1. Y2FeIrAl4 (Amm2): r2SCAN mean Bader charge (Y) 1.63 e, mean Bader charge (Fe) -2.50 e, mean Bader charge (Ir) -4.24 e, mean Bader charge (Al) 0.87 e
2. C15H16ClCuN3O2 (P-1): r2SCAN+rVV10 effective density of valence states at 300 K 8.1e+20 per cm³, distance to the next valence band of its spin 0.00 eV, distance to the valence top of the other spin 0.20 eV
3. AgCd2GaS4 (I-42m), Ni(Ga) defect: r2SCAN with HSE06 band edges (remark: further charges may be stable) zero phonon line (hole capture at charge -1) 1.13 eV, relaxation energy (hole capture at charge -1) 0.24 eV, mean phonon energy (hole capture at charge -1) 26 meV, lower bound on the Huang Rhys factor (hole capture at charge -1) 9.5, classical barrier to nonradiative capture (hole capture at charge -1) 0.81 eV, emission peak if radiative (hole capture at charge -1) 0.89 eV
4. SrI2-type calcium dichloride: r2SCAN elastic constant (C11) 65.8 GPa, elastic constant (C12) 18.8 GPa, elastic constant (C13) 22.9 GPa, elastic constant (C22) 52.2 GPa, elastic constant (C23) 28.8 GPa, elastic constant (C33) 75.1 GPa
5. ZrTaMn4 (R3m): r2SCAN site moments (Zr) -0.42 μB, site moments (Ta) -0.68 μB
6. HgGa2O4 (Fd-3m): r2SCAN shear modulus 50 GPa, Young's modulus 137 GPa
7. Sr2Pd3SnAs4 (P-4m2): r2SCAN mean Bader basin volume (Sr) 19.0 Å³, mean Bader basin volume (Pd) 20.9 Å³, mean Bader basin volume (Sn) 23.3 Å³, mean Bader basin volume (As) 22.8 Å³
8. Al2Te3 (dialuminum tritelluride) (I4_1md): PBEsol volume 34.5 Å³/atom
9. AlTaO4 (F-43m), on the lattice of AlVO4: PBEsol+U lowest optical phonon at the zone centre (negative if imaginary) -208.3 cm⁻¹
10. cubic barium metastannate, tin 3d core state, reference: white tin, in space group 141: r2SCAN binding energy from the valence band top 484.47 eV, binding energy shift -0.43 eV, initial state part of the shift -2.11 eV, screening part of the shift 1.68 eV
11. Hg4SeS3 (Pmn2_1), conduction-band electrons: r2SCAN+SOC (remark: The undoped crystal's own electrons and holes change the coefficient by 10 μV/K or more up to 10¹⁸ per cm³ at 300 K, up to 10¹⁹ at 600 K and up to 10¹⁹ at 900 K, and the second set's often at heavier doping and lower temperature too. Those values hang on the overlap, and on giving electrons and holes the same relaxation time. r2SCAN can close a real gap) highest power factor over relaxation time (300 K) 0.58 ×10¹⁰ W/(m K² s), highest power factor over relaxation time (600 K) 2.0 ×10¹⁰ W/(m K² s), highest power factor over relaxation time (900 K) 4.2 ×10¹⁰ W/(m K² s)
12. BS (boron monosulfide) (P-3m1): LDA volume 13.4 Å³/atom